silver hafnium telluride (Ag<sub>2</sub>HfTe<sub>3</sub>) [C2/m, no. 12], (20-1)-oriented surface by r²SCAN+rVV10 → surface energy γ 0.3 J m⁻²
scandium iridium phosphide (Sc<sub>6</sub>IrP<sub>2</sub>) [P-62m, no. 189] by r2SCAN → 3d orbital population per Sc atom (occupied states) 1.9, centre of gravity of the occupied Sc 3d states with respect to the Fermi energy -2.04 eV, 5d orbital population per Ir atom (occupied states) 8.0, centre of gravity of the occupied Ir 5d states with respect to the Fermi energy -3.22 eV, 3p orbital population per P atom (occupied states) 4.1, centre of gravity of the occupied P 3p states with respect to the Fermi energy -3.73 eV
barium lanthanum uranium oxide (Ba<sub>2</sub>LaUO<sub>6</sub>) [R-3, no. 148] by HSE06 → maximum absolute site-projected moment within U spheres 0.89 Bohr magnetons
Cd7S5Te2 [R3m] by PBEsol → volume 27 A^3/atom
intermetallic Co<sub>2</sub>ZrAl [Fm-3m, no. 225] by r2SCAN → stiffness coefficient c<sub>11</sub> 268 GPa, stiffness coefficient c<sub>12</sub> 91.1 GPa, stiffness coefficient c<sub>44</sub> 106 GPa
Fm-3m Al(111) on I-42d CuBSe<sub>2</sub>(110) by r²SCAN+rVV10 with HSE06 band edges (remark: this method failed a lab check: a barrier's change between two metals on one substrate) → barrier height Φ<sub>Bn</sub> 1.56 eV, barrier height Φ<sub>Bp</sub> 0.787 eV
SrCu<sub>2</sub>GeS<sub>4</sub> [P3<sub>2</sub>21, no. 154], positive charge carriers (holes) by r²SCAN+SOC → 900 K Seebeck coefficient when doped to 1e+18 carriers per cubic centimeter 693 uV/K, 900 K Seebeck coefficient when doped to 1e+19 carriers per cubic centimeter 496 uV/K, 900 K Seebeck coefficient when doped to 1e+20 carriers per cubic centimeter 303 uV/K, 900 K Seebeck coefficient when doped to 1e+21 carriers per cubic centimeter 137 uV/K
Sr3Sc2Ge3O12 [Ia-3d] by r2SCAN → average Bader volume of Sr 15.7 Å3, average Bader volume of Sc 8.4 Å3, average Bader volume of Ge 8.0 Å3, average Bader volume of O 14.5 Å3